First-principles data

Within rev-vdW-DF2, GeSb2S2Te2 [R3m] is found to have a cell volume (hexagonal axes, 21 atoms) of 553.6 Å³ and a volume per atom of 26.36 Å³.

CaNi₂GeP [I4mm, tetragonal] was studied in r²SCAN, where its cell volume (Z = 2) equals 152.3 Å³.